First-principles data

crystal, space group, method, result
Mg2Cd2HgTeSe4, "C2, no. 5", PBEsol, unit cell volume 573.2 Å³; number of atoms in the cell 20
Ag2Cr3SeS5Te, P3, MACE-MPA-0 (machine-learned potential), unit cell volume (Z = 1) 216.2 Å³
B2 RhIn, -, r²SCAN, unit cell volume (Z = 1) 33.19 Å³; volume per atom 16.59 Å³
Sc2ZrPt3, "Immm, no. 71", r²SCAN, unit cell volume 225.4 Å³; number of formula units Z 2
Zr3O, "P6322, no. 182", r²SCAN, unit cell volume 143.7 Å³; number of atoms in the cell 8
NaGeNO, "Pca21, no. 29", PET-MAD-S 1.6 (machine-learned potential), unit cell volume (Z = 4) 206.6 Å³
BaB4N5H, Pnma, PBEsol, unit cell volume 562.8 Å³; number of formula units Z 4; volume per atom 12.79 Å³
topaz (Al2SiO4F2), -, r²SCAN, unit cell volume 343.4 Å³; number of atoms in the cell 36; volume per atom 9.540 Å³
ordered AgTe0.5S0.5, "Cmc21, no. 36", AM05, unit cell volume 379.7 Å³; number of atoms in the cell 16
RbZnSb, P4/nmm, r2SCAN+rVV10, unit cell volume 181.7 Å³; number of formula units Z 2
LiSrBO3, "C2/m, no. 12", HSE06, unit cell volume 264.2 Å³; number of formula units Z 4
InAl3Ga2PAs5, Cm, r²SCAN, unit cell volume (24 atoms) 558.5 Å³
KCdFBrCl, "Pm, no. 6", HSE06, unit cell volume (10 atoms) 280.9 Å³
Mg4Cu3Ga, "P4/mmm, no. 123", SevenNet-l3i5 (machine-learned potential), unit cell volume (8 atoms) 131.9 Å³; volume per atom 16.48 Å³
SrCuBi, "P63/mmc, no. 194", r²SCAN, unit cell volume (Z = 2) 166.1 Å³
(S4)(S6)(As4O6)2, Cm, HSE06+D3, unit cell volume (60 atoms) 1217 Å³; volume per atom 20.29 Å³
KCu2As2, "I4/mmm, no. 139", PET-OMat-S (machine-learned potential), unit cell volume 192.3 Å³; number of formula units Z 2; volume per atom 19.23 Å³
MgSnO2, P4/nmm, revPBE+D3, unit cell volume (Z = 2) 121.7 Å³
Ni2AlSi, "P4/mmm, no. 123", r²SCAN, unit cell volume 45.12 Å³; number of formula units Z 1
nickel metavanadate, "C2/m, no. 12", r2SCAN+U, unit cell volume (Z = 2) 198.4 Å³
KSrVF6, "P-31c, no. 163", r2SCAN+U, unit cell volume (Z = 2) 310.0 Å³; volume per atom 17.22 Å³
ZrAgPdAu, "Pmmm, no. 47", PBEsol, unit cell volume (Z = 1) 69.78 Å³
Eu2Rh5Si4, Fmmm, PBE+U, unit cell volume 788.5 Å³; number of formula units Z 4
HfZrN2Se, "P-6m2, no. 187", r²SCAN, unit cell volume 302.4 Å³; number of atoms in the cell 20